DFT results

compound	space group	theory	remark	E_form [eV per atom]
orthorhombic LaNiC2 (lanthanum nickel dicarbide)	Amm2	BLYP	-	-0.3
LiPbLaSe3	P21/m	r²SCAN+rVV10	-	-1.5
cubic MnRh3	Pm-3m	DFT-r2SCAN	-	-0.2
tetragonal FeCo2Mg4	I4/mmm	DFT-r2SCAN	doubtful: it relaxed to a cell whose proportions differ from the given one's by over 8%	0.3